At the r2SCAN level, Cs2TlCuF6 in No. 225 shows an electron effective mass for density of states calculations of 18 m_0, a conduction band effective density of states N_c at 300 K of 1.9e+21 cm⁻³, an energy of the next same-spin conduction band above the lowest conduction band of 0.00 eV, a hole effective mass of 0.55 m_0, a hole density-of-states effective mass of 1.2 m_0 and a VB effective density of states at 300 K of 3.3e+19 cm⁻³. At the r2SCAN+U level, SrLaFeTiO6 in No. 216 shows an energy separation to the next valence band of the same spin of 0.00 eV. According to HSE06+D3, PtN2O2 in No. 166 has a lowest optical phonon frequency at Γ (imaginary shown as negative) of 48.31 1/cm. At the r2SCAN+rVV10 level, the Tl(0001)–orthorhombic perovskite-structured LaGaO3(120) interface shows a vertical distance across the interface of 2.17 angstrom. According to HSE06 with spin–orbit coupling, AgSnSeF in No. 129 has an undoped Seebeck coefficient at 900 K in the density-of-states scattering model of -232 uV/K. At the r2SCAN level, RhAuZn6 in Fmmm shows a Drude plasma frequency of 6.61 eV, a Fermi velocity v_F (rms) of 8.71 ×10⁵ m/s, a bulk resistivity × electron mean free path of 10.3 ×10⁻¹⁶ Ω m², a smallest principal plasma frequency of 5.75 eV, a max. plasma freq. of 7.12 eV and a resistivity–mean free path product along the best axis of 8.69 ×10⁻¹⁶ Ω m². At the r2SCAN level, LiHfSbS4 in No. 74 shows a shortest Li–S bond length of 2.46 angstrom, a shortest Hf–S bond length of 2.53 angstrom and a shortest Sb–S bond length of 2.71 angstrom. At the r2SCAN with HSE06 band edges level, a nitrogen dopant on a phosphorus site in Ca3Si8P14 in No. 14 (Wyckoff site 4e at 0.42, 0.68, 0.72, growth conditions giving the lowest defect formation energy) shows a formation energy at the VBM for charge state +1 of 1.65 eV, a formation energy at the VBM for charge state 0 of 1.67 eV and a formation energy at the VBM for charge state -2 of 4.65 eV. At the r2SCAN level, K2PaWO6 in No. 225 shows a site-resolved magnetic moment (Pa) of 0.16 μ_B and a site-resolved magnetic moment (W) of 0.37 μ_B. According to r2SCAN, Ti8Bi2Sb in No. 12 has an atomic volume of 18.8 Å³ per atom. At the r2SCAN level, Mn5Co2Al in No. 123 shows a maximum local moment m_max of 3.59 μ_B, a volume magnetization μ_0M of 1.51 T, an absolute value of the spin polarization at E_F of 24 % and a magnetic energy difference ΔE = E_other − E_FM (lowest-energy other order) of -124 meV per magnetic atom. According to r2SCAN, NbV5Mo4 in No. 123 has a 400–700 nm absorption cross section per volume of a sphere in water in the small-particle limit of 10 μm²/μm³ and a 700–1350 nm absorption cross section per volume of a sphere in water in the small-particle limit of 4.1 μm²/μm³. According to r2SCAN+rVV10, PdAu2In4 in No. 166 has an electronic density of states near the Fermi level (within about 0.2 eV) of 0.358 states/eV per atom. At the RS-DDH level, K3TeH in No. 221 shows a calculated direct band gap of 4.677 eV. According to r2SCAN, Y2O2(SO4) in No. 15 (600 K) has a third-order force as a percentage of the second-order force for classical thermal displacements of 18, a four-phonon scattering as a percentage of all scattering of heat-carrying phonons of 18 and an off-diagonal contribution to lattice thermal conductivity in percent of 22. At the r2SCAN+rVV10 level, CsLi2TeCl in I4mm shows a magnitude of C_Q(Li) of 0.141 MHz, a frequency of the uppermost Li NQR line of 0.070 MHz, a principal component of the electric field gradient at the tellurium site of 5.95 ×10²¹ V/m², an EFG asymmetry (Te) of 0.00, a principal component of the electric field gradient at the chlorine site of -3.24 ×10²¹ V/m² and an EFG asymmetry (Cl) of 0.00. At the r2SCAN level, Mg8Pd2Ag in No. 12 shows a number of 4d electrons per palladium atom in filled states of 9.7, a centre of gravity of the occupied Pd 4d states with respect to the Fermi energy of -3.27 eV, a number of 4d electrons per silver atom in filled states of 9.9 and a centre of gravity of the occupied Ag 4d states with respect to the Fermi energy of -5.29 eV. At the r2SCAN+rVV10 level, In3AsSe3 in No. 8 shows a dE_g/dP of 84.2 meV/GPa, a calculated band gap volume deformation potential of -2.76 eV, a calculated logarithmic volume derivative of the minimum direct bandgap of -2.35 eV and a bulk modulus of 32.8 GPa. According to HSE06, AgCd2AlSe4 in No. 8 has an atomic volume of 27.0 Å³ per atom. At the r2SCAN level, Ga2AsSb(110) with a Mg overlayer shows an interface energy per unit area of -0.14 J m⁻². At the PBEsol+DMFT level, Co7In in No. 225 (at 2.5 GPa) shows a largest long-lived d-shell local moment in the paramagnetic state of 0.794 μ_B, a maximum equal-time d-shell moment of 1.655 μ_B and a quasiparticle mass enhancement factor m*/m_b of 2.241. According to optB88-vdW, a neutral titanium antisite on the tantalum site (site 2 of 2) in TiTa2NbC4 in No. 160 (supercell of 32 atoms) has an electronic density of states near the Fermi level (within about 0.4 eV) of 0.335 states/eV per atom. At the HSE06 level, Li3OsO4 in No. 13 shows a calculated electronic band gap of 2.72 eV. At the r2SCAN+rVV10 with HSE06 band edges level, a gold antisite on the lanthanum site in La3Au3Bi4 in No. 220 (at the allowed chemical potentials that minimize its formation energy) shows a formation energy at the VBM for charge state 0 of 2.04 eV, a formation energy at the VBM for charge state -1 of 2.17 eV, a formation energy at the VBM for charge state -2 of 2.38 eV and a formation energy at the VBM for charge state -3 of 3.92 eV. At the r2SCAN level, Zr2FePdSb2 in No. 122 shows a highest phonon frequency ω_max of 288 1/cm, a zone-center wavenumber ν_LO of the highest longitudinal mode of 288 1/cm, an average phonon frequency of 170 1/cm, an equivalent Debye temperature for the first phonon frequency moment of 327 K, a largest frequency gap in the phonon band structure of 0 1/cm and a zero-point energy (ZPE) of 31.7 meV atom⁻¹. According to MACE-MPA-0 (machine-learned potential), PtNi3 in No. 166 has an atomic volume of 12.4 Å³ per atom. At the r2SCAN level, LiYSe2 in No. 166 shows an α_e of 1.61, a polaron binding energy for electrons of 57 meV, an electron polaron mass of 0.64 m_0, a Fröhlich coupling constant α for holes of 2.70, a binding energy E_pol of a hole polaron of 96 meV and an average ħω_LO of 35 meV. According to r2SCAN, Pt3Cu2 in No. 164 has a formation energy per atom of -0.14 eV atom⁻¹. According to r2SCAN+rVV10, CuV2Te4 in No. 227 has a principal component of the electric field gradient at the copper site of -0.33 ×10²¹ V/m², an EFG asymmetry (Cu) of 0.00, a magnitude of C_Q(Cu) of 1.75 MHz, a frequency of the uppermost Cu NQR line of 0.873 MHz, a principal component of the electric field gradient at the vanadium site of -3.99 ×10²¹ V/m² and an EFG asymmetry (V) of 0.88. According to PBEsol, Zr2TiMo4CrN3 in No. 123 has a rigidity modulus of 136 GPa and a Young's modulus E of 349 GPa. At the r2SCAN+rVV10 level, glassy Ge0.44Se0.28Te0.28 (remark: a learned potential made the glass; this method failed its lab check; its conductivities tend to be low) shows a thermal conductivity at 300 K from Allen-Feldman theory of 0.172 W/(m K) and a D_th at 300 K of 0.126 mm²/s. According to r2SCAN, BaRh5As2 in No. 71 has a L* of 80, an a* value of 1, a CIELAB b* (+ yellow, − blue) of 2 and a C*_ab of 3.